Ba<sub>4</sub>LiB<sub>3</sub>N<sub>6</sub> in Im-3m, cubic was studied in SevenNet-l3i5 (machine-learned potential), where its unit cell volume (Z = 2) equals 497.8 Å³ and its volume per atom equals 17.78 Å³.

Within r2SCAN+SOC, CuTi<sub>2</sub>ZrN in P4/mmm, tetragonal is found to have a conventional cell volume of 73.19 Å³, a number of atoms in the cell of 5 and a volume per atom of 14.64 Å³.

Ta<sub>2</sub>HfS<sub>4</sub>Se<sub>2</sub> in P-3m1, trigonal was studied in r2SCAN+rVV10, where its cell volume (Z = 1) equals 191.8 Å³ and its volume per atom equals 21.31 Å³.

Within PET-MAD-S 1.6 (machine-learned potential), cubic diamond (carbon) is found to have a volume of the conventional unit cell (8 atoms) of 44.98 Å³.

PbNi<sub>2</sub>Ti in Fm-3m, cubic was studied in HSE06, where its volume of the conventional unit cell equals 232.0 Å³ and its number of formula units Z equals 4.

Sn<sub>4</sub>Zn<sub>2</sub>Ba<sub>3</sub> in C2/m, monoclinic was studied in r2SCAN, where its cell volume (18 atoms) equals 591.6 Å³ and its volume per atom equals 32.87 Å³.

In<sub>3</sub>AsSb<sub>2</sub> in P3m1, trigonal was studied in BLYP, where its unit cell volume (6 atoms) equals 221.5 Å³ and its volume per atom equals 36.92 Å³.

Pd2SnSi in Pmn21 was studied in r2SCAN, where its conventional cell volume equals 136.7 Å³, its number of formula units Z equals 2 and its volume per atom equals 17.09 Å³.

Within PBEsol, Te<sub>5</sub>Se<sub>3</sub> in I4/mmm, tetragonal is found to have a volume of the unit cell (Z = 2) of 441.5 Å³.

Within r2SCAN, SrBe2As2 in I4/mmm is found to have a unit cell volume (10 atoms) of 185.8 Å³.

Within PET-OMat-S (machine-learned potential), LaAl4 in I4/mmm is found to have a volume of the unit cell (Z = 2) of 213.0 Å³ and a volume per atom of 21.30 Å³.

GaInSc<sub>6</sub>N<sub>8</sub> in C2, monoclinic was studied in PET-MAD-S 1.6 (machine-learned potential), where its unit cell volume equals 360.7 Å³ and its number of formula units Z equals 2.